First-principles data

- ZrPt₃Al₂ in P6₃/mmc, hexagonal: r²SCAN nearest-neighbour Pt–Al distance 2.56 Å, nearest-neighbour Zr–Pt distance 2.86 Å
- LaOS in Cmce, C on O's site, in the growth that favours it most: r²SCAN with HSE06 band edges (remark: further charges may be stable) E_form at the VBM (q = 0) 6.89 eV, E_form at the VBM (q = -1) 7.68 eV, E_form at the VBM (q = -2) 9.08 eV
- AgAuZn₂ in P4/mmm, tetragonal: r²SCAN nearest-neighbour Ag–Zn distance 2.73 Å, nearest-neighbour Au–Zn distance 2.73 Å
- Bi2CdHfO6 in R3: r²SCAN shifted to the HSE06 gap+SOC long-wavelength refractive index 2.31, clamped-ion dielectric permittivity ε(∞) 5.32, refractive index at 589 nm 2.41, Δn (long-wavelength limit) 0.078, refractive-index anisotropy at 589 nm 0.101, constringence 16
- Ca3V2Si3O12 in P-1: r²SCAN+U fully spin-polarised energy range at the top of the valence band 2.19 eV, conduction band edge splitting ΔEc between spin channels 1.28 eV
- Y₃Ga₂Si₂ in C2/m, monoclinic: r²SCAN average interband contribution to Im(ε) in the 800–2500 nm range 21
- GdNi₁₂B₆ in R-3m, rhombohedral: r²SCAN mean atomic volume 9.9 Å^3/atom
- WB₂/InAlP₂(110) interface: r²SCAN with HSE06 band edges (remark: this method failed its lab check) barrier height ΦBn 0.92 eV, barrier height ΦBp 1.31 eV